Q: What does r2SCAN give for Sc3HfZr2Ni6 (space group C2/m) (+2% biaxial strain in the (001) plane)?
A: The longest distance from Hf to its first shell of neighbours is 2.808 Å and the strain normal to the (001) plane is -2.255 %.